Computed values

ScZr2Co (Pnma) / r2SCAN / Fermi-level DOS projected onto Sc 3d orbitals (per eV per Sc atom): 0.69 / Fermi-level DOS projected onto Zr 4d orbitals (per eV per Zr atom): 0.89 / Fermi-level DOS projected onto Co 3d orbitals (per eV per Co atom): 0.48
Zr2Ni3AgAl2 (P3m1) / r2SCAN / Fermi-level DOS projected onto Zr 4d orbitals (per eV per Zr atom): 0.51 / Fermi-level DOS projected onto Ni 3d orbitals (per eV per Ni atom): 0.23 / Fermi-level DOS projected onto Ag 4d orbitals (per eV per Ag atom): 0.042 / Fermi-level DOS projected onto Al 3p orbitals (per eV per Al atom): 0.25
Sr2Ga3Ge (Pmm2) / r2SCAN / Fermi-level DOS projected onto Sr 4d orbitals (per eV per Sr atom): 0.36 / Fermi-level DOS projected onto Ga 4s orbitals (per eV per Ga atom): 0.007 / Fermi-level DOS projected onto Ga 4p orbitals (per eV per Ga atom): 0.20 / Fermi-level DOS projected onto Ge 4s orbitals (per eV per Ge atom): 0.013 / Fermi-level DOS projected onto Ge 4p orbitals (per eV per Ge atom): 0.13
Y2RhIrAl (#44) / r2SCAN / Fermi-level DOS projected onto Y 4d orbitals (per eV per Y atom): 0.51 / Fermi-level DOS projected onto Rh 4d orbitals (per eV per Rh atom): 0.30 / Fermi-level DOS projected onto Ir 5d orbitals (per eV per Ir atom): 0.29 / Fermi-level DOS projected onto Al 3p orbitals (per eV per Al atom): 0.49
MgNiGe3 (Cmmm) / r2SCAN / Fermi-level DOS projected onto Ni 3d orbitals (per eV per Ni atom): 0.33 / Fermi-level DOS projected onto Ge 4s orbitals (per eV per Ge atom): 0.042 / Fermi-level DOS projected onto Ge 4p orbitals (per eV per Ge atom): 0.24
YMgNi10 (Pmmm) / r2SCAN / Fermi-level DOS projected onto Y 4d orbitals (per eV per Y atom): 0.25 / Fermi-level DOS projected onto Ni 3d orbitals (per eV per Ni atom): 0.79
Mn6FeCo (#123) / r2SCAN / Fermi-level DOS projected onto Mn 3d orbitals (per eV per Mn atom): 0.30 / Fermi-level DOS projected onto Fe 3d orbitals (per eV per Fe atom): 0.27 / Fermi-level DOS projected onto Co 3d orbitals (per eV per Co atom): 0.12
LaTe (#194) / r2SCAN+rVV10 / Fermi-level DOS projected onto La 5d orbitals (per eV per La atom): 0.97 / Fermi-level DOS projected onto La 4f orbitals (per eV per La atom): 0.14 / Fermi-level DOS projected onto Te 5s orbitals (per eV per Te atom): 0.003 / Fermi-level DOS projected onto Te 5p orbitals (per eV per Te atom): 0.047
Ta5W (Cmmm) / r2SCAN / Fermi-level DOS projected onto Ta 5d orbitals (per eV per Ta atom): 0.97 / Fermi-level DOS projected onto W 5d orbitals (per eV per W atom): 0.61
Y2Rh5SiB2 (P4/mbm) / r2SCAN / Fermi-level DOS projected onto Y 4d orbitals (per eV per Y atom): 0.13 / Fermi-level DOS projected onto Rh 4d orbitals (per eV per Rh atom): 0.22 / Fermi-level DOS projected onto Si 3p orbitals (per eV per Si atom): 0.12 / Fermi-level DOS projected onto B 2p orbitals (per eV per B atom): 0.11
Ti2TeS2 (#11) / r2SCAN / Fermi-level DOS projected onto Ti 3d orbitals (per eV per Ti atom): 0.81 / Fermi-level DOS projected onto Te 5s orbitals (per eV per Te atom): 0.003 / Fermi-level DOS projected onto Te 5p orbitals (per eV per Te atom): 0.11 / Fermi-level DOS projected onto S 3p orbitals (per eV per S atom): 0.066
La4Bi3N2 (#12) / r2SCAN+rVV10 / Fermi-level DOS projected onto La 5d orbitals (per eV per La atom): 0.21 / Fermi-level DOS projected onto La 4f orbitals (per eV per La atom): 0.059 / Fermi-level DOS projected onto Bi 6s orbitals (per eV per Bi atom): 0.007 / Fermi-level DOS projected onto Bi 6p orbitals (per eV per Bi atom): 0.85 / Fermi-level DOS projected onto N 2p orbitals (per eV per N atom): 0.13
In7Ga5 (#25) / r2SCAN / Fermi-level DOS projected onto In 5s orbitals (per eV per In atom): 0.13 / Fermi-level DOS projected onto In 5p orbitals (per eV per In atom): 0.27 / Fermi-level DOS projected onto Ga 4s orbitals (per eV per Ga atom): 0.12 / Fermi-level DOS projected onto Ga 4p orbitals (per eV per Ga atom): 0.30
Fe2B3 (#194) / r2SCAN / Fermi-level DOS projected onto Fe 3d orbitals (per eV per Fe atom): 0.58 / Fermi-level DOS projected onto B 2p orbitals (per eV per B atom): 0.040
Ag5ScSe4 (#12) / r2SCAN / Fermi-level DOS projected onto Ag 4d orbitals (per eV per Ag atom): 0.013 / Fermi-level DOS projected onto Sc 3d orbitals (per eV per Sc atom): 0.014 / Fermi-level DOS projected onto Se 4p orbitals (per eV per Se atom): 0.078
fluorite-type PtGa2 (Fm-3m) / r2SCAN / Fermi-level DOS projected onto Pt 5d orbitals (per eV per Pt atom): 0.22 / Fermi-level DOS projected onto Ga 4s orbitals (per eV per Ga atom): 0.065 / Fermi-level DOS projected onto Ga 4p orbitals (per eV per Ga atom): 0.32